Computed values

According to HSE06, orthorhombic AlGa4N3O3 (space group Pmm2, No. 25) has a unit cell volume (11 atoms) of 133.5 Å³ and a volume per atom of 12.14 Å³.